Computed values

Within DFT (PBEsol), ordered In0.5Al0.5N (space group P3m1) is found to have a conventional cell volume of 51.61 Å³ and a number of atoms in the cell of 4.

CsRbK4O2Cl2 (space group P4/m) was studied in MACE-MPA-0+D3(BJ) (machine-learned potential), where its unit cell volume (10 atoms) equals 286.2 Å³.

Zr2PtSi2 (space group P4/mbm) was studied in mBEEF, where its unit cell volume equals 164.9 Å³, its number of atoms in the cell equals 10 and its volume per atom equals 16.49 Å³.

Within r2SCAN+rVV10, V3WTe7Se (space group R3m) is found to have a unit-cell volume (hexagonal axes) of 912.6 Å³ and a number of formula units Z of 3.

Fe10Pt17Al3 (space group C2) was studied in r2SCAN meta-GGA, where its unit cell volume equals 855.6 Å³, its number of formula units Z equals 2 and its volume per atom equals 14.26 Å³.

YTlTe2 (space group R-3m) was studied in r2SCAN meta-GGA, where its unit cell volume (hexagonal axes, 12 atoms) equals 419.5 Å³.

Within PET-OMat-S (machine-learned potential), Co2Pd2SiGe (space group P3m1) (remark: doubtful: it relaxed to a cell whose proportions differ from the given one's by over 8%) is found to have a volume of the unit cell of 81.72 Å³, a number of formula units Z of 1 and a volume per atom of 13.62 Å³.

Within r2SCAN meta-GGA, Ga2Al2As3Sb (space group Cmm2) is found to have a volume of the conventional unit cell (16 atoms) of 389.6 Å³ and a volume per atom of 24.35 Å³.

Pt3NiSi4 (space group Cm) was studied in DFT (PBEsol), where its volume of the conventional unit cell equals 451.9 Å³, its number of formula units Z equals 4 and its volume per atom equals 14.12 Å³.

Within HSE06 hybrid DFT, ZrWMo2Si8 (space group P4/mmm) is found to have a unit cell volume of 167.9 Å³, a number of atoms in the cell of 12 and a volume per atom of 13.99 Å³.

Within DFT (PBEsol), hcp Nb (space group P63/mmc) is found to have a unit-cell volume (2 atoms) of 36.49 Å³.

AgSn (space group I4/m) was studied in PET-OMAD-S (machine-learned potential), where its unit cell volume (16 atoms) equals 347.7 Å³.

CuZr4Se8 (space group F-43m) was studied in r2SCAN meta-GGA, where its unit cell volume equals 1286 Å³ and its number of formula units Z equals 4.

Cu2GaAl (space group C2/m) was studied in HSE06 hybrid DFT, where its cell volume V equals 110.7 Å³ and its number of formula units Z equals 2.

Within DFT-LDA, 3R-molybdenum(IV) sulfide is found to have a cell volume (hexagonal axes, Z = 3) of 152.2 Å³ and a volume per atom of 16.91 Å³.

Within PW91, AuAg3Sn4 (space group P2/m) is found to have a unit-cell volume (8 atoms) of 193.6 Å³.

MgAg2Cu (space group Fmmm) was studied in DFT (PBEsol), where its unit cell volume equals 249.9 Å³, its number of formula units Z equals 4 and its volume per atom equals 15.62 Å³.

Ba2Gd2Co6B6Br (space group Amm2) was studied in r2SCAN meta-GGA, where its cell volume V (34 atoms) equals 515.8 Å³.

Within PBE+D3(BJ), WMoSe4 (space group P-6m2) is found to have a unit cell volume of 118.8 Å³ and a number of formula units Z of 1.

Within DFT-LDA, Ca2PdHgO4 (space group P4/mmm) is found to have a conventional cell volume (8 atoms) of 123.3 Å³ and a volume per atom of 15.41 Å³.

K2Cu2HfTe4 (space group P42/mcm) was studied in r2SCAN meta-GGA, where its cell volume V equals 552.4 Å³ and its number of atoms in the cell equals 18.

Ga4PNAs2 (space group Pm) was studied in HSE06 hybrid DFT, where its unit cell volume equals 151.6 Å³ and its number of atoms in the cell equals 8.

Li4NH (space group I41/a) was studied in MACE-MPA-0 (machine-learned potential), where its unit cell volume equals 235.0 Å³, its number of formula units Z equals 4 and its volume per atom equals 9.793 Å³.

Within r2SCAN meta-GGA, Hf2OsIr2Pt3 (space group C2/m) is found to have a volume of the unit cell of 500.2 Å³ and a number of atoms in the cell of 32.

LaPtZn2 (space group Cmcm) was studied in r2SCAN meta-GGA, where its unit cell volume equals 319.7 Å³ and its number of formula units Z equals 4.

Within r2SCAN+rVV10, vanadium dihydride (space group I4/mmm) is found to have a cell volume of 39.24 Å³, a number of formula units Z of 2 and a volume per atom of 6.540 Å³.

Within r2SCAN meta-GGA, Ni6SbSe2 (space group I4mm) is found to have a volume of the unit cell of 250.4 Å³, a number of formula units Z of 2 and a volume per atom of 13.91 Å³.

Ge2Sn3 (space group R3m) was studied in HSE06 hybrid DFT, where its unit-cell volume (hexagonal axes) equals 900.7 Å³ and its number of formula units Z equals 6.

BiSb2Te3 (space group P-3m1) was studied in r2SCAN+rVV10, where its conventional cell volume (Z = 2) equals 400.6 Å³.

Within HISS, CoMg (space group Pm-3m) (remark: doubtful) is found to have a conventional cell volume of 33.89 Å³ and a number of atoms in the cell of 2.

Within PET-OMat-S (machine-learned potential), Y5PAs4 (space group Immm) is found to have a cell volume of 487.3 Å³ and a number of formula units Z of 2.

La2CuAl7 (space group P4mm) was studied in r2SCAN meta-GGA, where its cell volume equals 203.6 Å³ and its number of formula units Z equals 1.